Computed values

compound & symmetry & functional & shortest Pd–Al bond length [angstrom] & shortest Ca–Pd bond length [angstrom] \\
\hline
Al1 Ca1 Pd3 & Cm, No. 8 & r²SCAN & 2.43 & 2.84 \\